DFT results

We ran PET-MAD, harmonic, at constant volume, on a structure that the potential relaxed and DFT didn't on Ca2Sc2O5 [Cmcm] and found that its MLIP harmonic C_V(298 K) is 179.1 J/(mol K).